Crystal, Symmetry, System, Theory, Frequency below which heat is carried (50%) [cm-1], Frequency below which heat is carried (90%) [cm-1]
SrSi6N8, Imm2, 300 K, r2SCAN, 188, 421
MgGaO4B, Pnma, 300 K, r2SCAN, 83, 248